| Formula | Space group | Theory | Result |
|---|---|---|---|
| yttrium palladium silicide (Y2PdSi) | Amm2, no. 38 | r2SCAN | resistivity × MFP, worst axis 70.8 ×10⁻¹⁶ Ω m² |
| Rb3(O2)2F | Immm, no. 71 | r2SCAN | hole eff. mass (b direction) 4.4 m₀; effective mass of holes in the a direction 16 m₀; effective mass of holes in the c direction 22 m₀ |